Simulation summary

BaSrBi3 (Pnna), (101) surface
functional: RPBE
ΔE_ads of undissociated NH₃ at the RPBE level: -0.59 eV